Computed values

Compound & Symmetry & System & Theory & Remark & Result \\
\hline
Y3FeO6 & Cmc2_1, No. 36 & - & r²SCAN+U & - & bulk modulus 148 GPa \\
Ag4SeF3 & I4/mmm & - & r2SCAN & - & plasma frequency ω_p 2.62 eV; root mean square (RMS) electron velocity on the Fermi surface 2.89 ×10⁵ m/s; λ × ρ_0 22.2 ×10⁻¹⁶ Ω m²; smallest principal plasma frequency 1.79 eV; largest principal plasma frequency 2.95 eV; product of bulk resistivity and mean free path (ρ_0λ) along the optimal axis 17.8 ×10⁻¹⁶ Ω m² \\
AlFeB2O6 & R-3, No. 148 & - & r2SCAN & not the ground state & net spin moment 0.50 μB/atom \\
ErScIn6 & P4/mmm, No. 123 & - & r²SCAN+rVV10 & 4f moments left out & net spin moment 0.00 μB/atom \\
AgCu2Bi4 & R-3m, No. 166 & - & r2SCAN & - & mean density of states in a window of roughly ±0.2 eV centred on E_F 0.450 states/eV per atom; shear modulus (VRH average) 12.15 GPa; aggregate Young's modulus Y (VRH) 34.34 GPa; single-crystal elastic constant C11 86.45 GPa; single-crystal elastic constant C12 57.38 GPa; single-crystal elastic constant C13 62.31 GPa \\
LaLi3Al2 & P6/mmm, No. 191 & -0.5% strain applied along the [11-20] axis & PBEsol & doubtful: the cells may differ in a second way, such as a distortion that only some of them made, so their differences needn't come from the stated change & mean density of states in a window of roughly ±0.2 eV centred on E_F 0.743 states/eV per atom \\
Li2SiTeO6 & R3, No. 146 & - & HSE06 & - & conduction-band effective mass 0.64 m0 \\
Ga4C3 & R-3m, No. 166 & +1.6% (0001) biaxial strain, out-of-plane dimension fixed & PET-OMat-S (machine-learned potential) & - & lowest ω_opt(Γ) (< 0 if imaginary) 85.55 cm^-1 \\
potassium tetrafluoropalladate(II) & C2/m, No. 12 & - & HSE06 & - & ion-clamped dielectric constant 2.18; refractive index (RI) 1.48; birefringence magnitude 0.095; sub-bandgap reflectance 0.037; clamped-ion polarisability 8.09 Å³ per formula unit \\
C38H24Si38 glass (mass density 2.109 g cm⁻³) & - & - & r²SCAN+rVV10 & a learned potential made the glass & average Born effective charge of C -2.12 e; average Born effective charge of H -0.32 e; average Born effective charge of Si 2.33 e \\
CsDySiS4 & P2_12_12_1, No. 19 & - & HSE06 & 4f levels left out & theoretical smallest direct gap 3.95 eV \\
W3Mo & Pmm2 & - & LDA & doubtful: it includes the strain energy of another functional's geometry & E_form 0.11 eV atom⁻¹ \\
Pm-3m KMnF3(100) on C2/m Ga2O3(100) & - & - & r²SCAN+rVV10 with HSE06 band edges & - & valence band step from Ga2O3 to KMnF3 1.53 eV; conduction band step from Ga2O3 to KMnF3 2.43 eV \\
ordered MgSe0.2S0.8 & I4/mmm, No. 139 & - & r2SCAN & - & vibrational Helmholtz energy A_vib at 50 K 39 meV atom⁻¹; vibrational Helmholtz energy A_vib at 100 K 38 meV atom⁻¹; vibrational Helmholtz energy A_vib at 200 K 24 meV atom⁻¹; vibrational Helmholtz energy A_vib at 298 K 1 meV atom⁻¹; vibrational Helmholtz energy A_vib at 600 K -112 meV atom⁻¹; vibrational Helmholtz energy A_vib at 1000 K -320 meV atom⁻¹ \\
Ca2PtCuAl4 & Amm2, No. 38 & - & r2SCAN & without LO-TO splitting & highest Γ-point phonon frequency 339 cm^-1 \\
ZrVSi & P4/nmm, No. 129 & - & r2SCAN & - & one-dimensional r.m.s. amplitude of vibration of zirconium atoms at 298 K 0.060 angstrom; one-dimensional r.m.s. amplitude of vibration of vanadium atoms at 298 K 0.065 angstrom; one-dimensional r.m.s. amplitude of vibration of silicon atoms at 298 K 0.066 angstrom \\
YPa2S3 & I4/mmm, No. 139 & - & r2SCAN & - & theoretical E_g 0.00 eV \\
Sr2ScZn3Sn4 & P-4m2, No. 115 & - & r2SCAN & - & plasma frequency ω_p 4.39 eV; root mean square (RMS) electron velocity on the Fermi surface 7.32 ×10⁵ m/s; λ × ρ_0 24.4 ×10⁻¹⁶ Ω m²; smallest principal plasma frequency 1.32 eV; largest principal plasma frequency 5.29 eV; product of bulk resistivity and mean free path (ρ_0λ) along the optimal axis 17.7 ×10⁻¹⁶ Ω m² \\
MnNi14Ga & Amm2, No. 38 & - & r2SCAN & - & μ_0M_s 0.86 T; spin polarization at E_F -65 % \\
AgInS2 & Pna21 & Ag and In on each other's sites, charge: 0 & r2SCAN & - & site-exchange energy for two neighboring atoms 1.18 eV \\
KTlSiSe3 & C2/m & - & r²SCAN+rVV10 & - & shear modulus G 8 GPa; Young's modulus E 20 GPa \\
CuPdP2O7 & C2/c & neutral Cu vacancy, Cu-rich & r2SCAN & - & formation energy 4.21 eV \\
ThAs2 & Pnma & - & r²SCAN with spin–orbit coupling & The undoped crystal's own electrons and holes change the coefficient by 10 μV/K or more up to 10²⁰ per cm³ at 300 K, up to 10²⁰ at 600 K and up to 10²⁰ at 900 K, and the second set's often at heavier doping and lower temperature too. Those values hang on the overlap, and on giving electrons and holes the same relaxation time. r2SCAN can close a real gap. HSE06 gives these bands no gap & Seebeck coefficient S of the undoped material at 300 K 19 uV/K; Seebeck coefficient S of the undoped material at 600 K 26 uV/K; Seebeck coefficient S of the undoped material at 900 K 26 uV/K \\
Nb6WCN6 & P3m1 & - & PBEsol & - & bulk modulus 345 GPa \\